Calculations on B3N3Sb2Te3 (P321) with r²SCAN yield a net moment per formula unit of 0.00 μB.